First-principles data

barium strontium aluminum oxide BaSrAl4O8 in P-31m, neutral missing oxygen atom (V_O) (4-fold site), 42-atom cell
functional: r²SCAN+D3(BJ)-ATM
computed largest energy gap near the Fermi level: 3.642 eV
computed occupied-unoccupied gap: 3.642 eV

yttrium palladium selenide Y7Pd2Se2 in Imm2
functional: DFT-r2SCAN
average Bader charge of Y: 1.28 e
average Bader charge of Pd: -2.80 e
average Bader charge of Se: -1.67 e

Li4Ti3V3Sb2O16 in P1
functional: r²SCAN+U
convex hull distance ΔE_hull: 65 meV per atom
calculated density: 4.26 g/cm³
SOC-corrected formation energy: -2.514 eV per atom

monoclinic Ba3As14(011)/hexagonal WSe2(0001) stack
functional: r²SCAN+rVV10 with HSE06 band edges
VBM of the film relative to the substrate: -0.306 eV
CBM of the film relative to the substrate: 0.0367 eV